Calculated properties

When the (110) surface of RbBaHgBi (F-43m) (11.9 Å film) is calculated with HSE06, the computed smallest direct gap is 1.252 eV.
We ran PBE+U on orthorhombic BiMg₂VO₆ (Pnma) and found that its formation energy is -2.48 eV/atom.
When rhombohedral MgNiO₃ (R3̄) is calculated with r2SCAN+U, the strongest infrared line is 640 cm-1, the strongest infrared line's intensity is 815 km/mol, the total infrared intensity is 2591 km/mol and the highest polar longitudinal frequency is 709 cm-1.
We ran r2SCAN+rVV10 on monoclinic GaPaI₆ (C2/m) and found that its field gradient Vzz (Ga) is 2.56 ×10²¹ V/m², its field gradient's asymmetry (Ga) is 0.03, its quadrupole coupling size (Ga) is 10.6 MHz, its highest NQR line (Ga) is 5.28 MHz, its field gradient Vzz (Pa) is -7.16 ×10²¹ V/m² and its field gradient's asymmetry (Pa) is 0.14.
We ran PBEsol on cubic rubidium tantalate (RbTaO₃) (Pm3̄m) (remark: doubtful: two programs disagree under PBEsol) and found that its lowest optical phonon at the zone centre (negative if imaginary) is -98.61 cm⁻¹.
When R-Nb2O5 (C2/m) is calculated with HSE06, the computed widest gap near the Fermi level is 3.719 eV and the computed gap between filled and empty levels is 3.719 eV. Experiment gives Nb2O5 (phase not stated) a band gap of 3.4 eV (n-type).
When triclinic C₁₁H₇ClFN₃O (P1̄) is calculated with r2SCAN+rVV10, the quadrupole coupling size (Cl) is 68.9 MHz, the highest NQR line (Cl) is 34.5 MHz, the field gradient Vzz (F) is 27.3 ×10²¹ V/m² and the field gradient's asymmetry (F) is 0.21.
We ran PBEsol on MgCu2SiS4 (I-42m) and found that its formation energy is -0.75 eV/atom.
We ran r2SCAN on tetragonal LaCu₂SbAs (P4/nmm) and found that its states at the Fermi level per eV per atom of its element (La 5d) is 0.16, its states at the Fermi level per eV per atom of its element (La 4f) is 0.094, its states at the Fermi level per eV per atom of its element (Cu 3d) is 0.069, its states at the Fermi level per eV per atom of its element (Sb 5s) is 0.005, its states at the Fermi level per eV per atom of its element (Sb 5p) is 0.12 and its states at the Fermi level per eV per atom of its element (As 4s) is 0.028.
When monoclinic FeSb₈(BF₄)₇F₃₆ (Pm) is calculated with r2SCAN+rVV10, the shear modulus is 10 GPa and the Young's modulus is 25 GPa.
We ran PET-MAD-S 1.6 (machine-learned potential) on hexagonal Nb₂Mo₃N₅ (P6̄m2) and found that its lowest optical phonon at the zone centre (negative if imaginary) is 78.69 cm⁻¹.
We ran r2SCAN on rhombohedral Hf₃Fe₄Sn (R3̄m) and found that its hole mass (harmonic mean over directions) is 0.377 m_e.
When rhombohedral Pt₂Bi₃ (R3̄c) is calculated with r2SCAN+rVV10, the states at the Fermi level is 0.42 per eV per atom.
We ran r2SCAN on monoclinic Ge₂Nb₂O₇ (C2/m) and found that its hole mass (harmonic mean over directions) is 0.755 m_e.
When hexagonal Zr₄C₂SbSe (P6̄m2) is calculated with PBEsol + SOC, the plasma energy is 4.0 eV, the root mean square Fermi speed is 0.55 ×10⁶ m/s, the states of both spins at Fermi level is 0.34 per eV per atom, the electron phonon coupling lambda is 0.37, the transport electron phonon coupling is 0.39 and the phonon energy below which half of the transport coupling lies is 18 meV.
When CuInSbTe4 (Imma) is calculated with PBEsol, the computed band gap is 0.00 eV.
When monoclinic Y₂Pd₃Si₂ (C2/m) is calculated with r2SCAN, the resistivity times mean free path along worst axis is 40.3 ×10⁻¹⁶ Ω m².
When tetragonal YCoCuGe₂ (I4̄m2) is calculated with r2SCAN, the volume is 16.4 Å³/atom.
When monoclinic PbSiGe₂ (C2/m) is calculated with PBEsol, the elastic Debye temperature is 251.5 K.
When Rb vacancy in RbZr2(PO4)3 (R-3c) is calculated with r2SCAN with HSE06 band edges (remark: further charges may be stable), the emission width at 300 K (electron capture at charge 0) is 0.83 eV.
We ran HSE06 on the (001) surface of Cs2GeSe4 (C2/m) (ending in Se over Cs, from the bulk band edges) and found that its surface electron affinity is 2.42 eV.
We ran r2SCAN+rVV10 shifted to the HSE06 gap on monoclinic K₃NaNp₂Te₆ (C2/m) and found that its refractive index at long wavelengths is 2.52, its electronic permittivity is 6.34, its refractive index at 589 nm is 3.07, its birefringence at long wavelengths is 0.236, its birefringence at 589 nm is 0.665 and its onset of direct absorption at 1 per μm is 1.75 eV.
When a S vacancy in monoclinic Dy₄Te₃S₄ (C2/m) (site 4g at 0 0.28 0, in the growth that favours it most) is calculated with r2SCAN+rVV10 with HSE06 band edges (remark: further charges may be stable), the formation energy with Fermi level in mid gap is 1.74 eV.
We ran PET-OMAD-S (machine-learned potential) on rhombohedral Sc₈AsP₃S₄ (R3̄m) and found that its shear modulus (Hill average) is 61.46 GPa, its Young's modulus (Hill average) is 152.9 GPa, its elastic constant C11 is 177.0 GPa, its elastic constant C12 is 50.72 GPa, its elastic constant C13 is 71.45 GPa and its elastic constant C33 is 153.5 GPa.